Computed values

Within r2SCAN+U, Ba3Fe2Ge4O14 in C2 is found to have a ΔH<sub>f</sub> of -2.31 eV/atom.

Within r2SCAN, hexagonal Hf<sub>3</sub>SiC<sub>2</sub> in P6<sub>3</sub>/mmc, #194 is found to have a rigidity modulus of 137 GPa and a Young's modulus of 332 GPa.

Within HSE06, Pt4CuAu in P4/mmm is found to have a calculated energy gap of 0.00 eV.

rhombohedral PbSnSSe in R3m, #160 (+1.6% uniaxial strain along [1-100]) was studied in CHGNet 0.3.0 (machine-learned potential), where its lowest zone-center optical phonon frequency (negative if imaginary) equals 13.68 cm⁻¹.

tetragonal BaSrCa<sub>2</sub>P<sub>2</sub>O in I4mm, #107 (-0.5% uniaxial strain along [001]) was studied in MACE-MPA-0 (machine-learned potential), where its lowest zone-center optical phonon frequency (negative if imaginary) equals 76.25 cm⁻¹.

Within r2SCAN+rVV10, HgIn2Ga2Cl6 in P-1 is found to have a DOS-weighted average of E − E<sub>VBM</sub> over occupied Ga 4s states of -6.97 eV, a Ga 4p orbital occupancy per atom of 1.6, a Cl 3p orbital occupancy per atom of 5.4 and a DOS-weighted average of E − E<sub>VBM</sub> over occupied Cl 3p states of -2.99 eV.

Within rVV10, orthorhombic Cs<sub>2</sub>SnBr<sub>3</sub>ClI<sub>2</sub> in Fmm2, #42 (remark: doubtful: it includes the strain energy of another functional's geometry) is found to have a ΔH<sub>f</sub> of -1.47 eV/atom.

Within r2SCAN+U, tetragonal NiPtTaO<sub>6</sub> in P4<sub>2</sub>nm, #102 is found to have a saturation magnetic polarisation J<sub>s</sub> of 0.35 T and a spin polarization at E<sub>F</sub> of -43 %.